{"compound": "hexagonal CaGeHY", "space_group": "No. 187", "method": "PBEsol", "remark": "without LO-TO splitting", "highest optical phonon frequency at Γ [cm-1]": 1209}
{"compound": "PbFCl-type FIPb", "method": "PBEsol", "remark": "without LO-TO splitting", "highest optical phonon frequency at Γ [cm-1]": 266}
{"compound": "Na2CuAlP2", "space_group": "Ibam", "method": "r²SCAN", "remark": "without LO-TO splitting", "highest optical phonon frequency at Γ [cm-1]": 431}
{"compound": "orthorhombic Na₂O₄Te", "space_group": "No. 55", "method": "r²SCAN", "remark": "without LO-TO splitting", "highest optical phonon frequency at Γ [cm-1]": 799}